DFT results

tetragonal dipotassium tetrabromopalladate (P4/mmm), (100) surface, terminated by half a layer of K, with 2 Br beneath, from the bulk band edges
functional: r²SCAN+rVV10
surface electron affinity: 3.44 eV

CdSn6ZnO8 (Pm), neutral Sn vacancy (site 2 of 6), 32-atom cell, from the pure elements
functional: rVV10
formation enthalpy: 2.05 eV

tetragonal Pd₅Ag₂Te (I4mm)
functional: DFT-HSE06
theoretical Eg (with SOC): 0.00 eV

ZnAl2Se2S2 (C2)
functional: DFT-r2SCAN
remark: signs depend on the cell's orientation
piezoelectric constant e34: -0.09 C/m²
piezoelectric constant e36: 0.00 C/m²

monoclinic Na₂Yb(CO₃)₂F (C2/c)
functional: DFT-r2SCAN
local magnetic moment on Yb: 0.92 Bohr magnetons

tetragonal HfZrTi₆Mn₄ (I4/mmm), at 15 GPa
functional: DFT-PBEsol
remark: doubtful: the average over energy may be far from the value at the Fermi level itself, and can even change the other way
mean density of states in a window of roughly ±0.4 eV centred on EF: 1.122 states/eV per atom

trigonal Ni₁₀SnP₃ (P-3m1)
functional: DFT-r2SCAN
compression modulus: 206 GPa

Tl6MnBr8 (Fm-3m)
functional: DFT-HSE06
theoretical Eg (direct): 2.97 eV
theoretical Eg (with SOC): 2.71 eV